DFT results

Q: What does r2SCAN and r2SCAN+rVV10 give for orthorhombic S3 Ti1 (space group Cmcm, No. 63)?
A: The highest polar longitudinal optical phonon frequency is 565 cm-1.

Task: estimate the r2SCAN result for monoclinic Ca1 Mo2 O7 (space group P21, No. 4).
Answer: highest polar longitudinal optical phonon frequency 1009 cm-1

Task: estimate the r2SCAN result for cubic Al1 Cs1 O2 (space group Fd-3m, No. 227).
Answer: highest polar longitudinal optical phonon frequency 924 cm-1

Task: estimate the r2SCAN+U and HSE06 result for Ca2Fe(PO4)2·4H2O (space group P-1).
Answer: highest polar longitudinal optical phonon frequency 3346 cm-1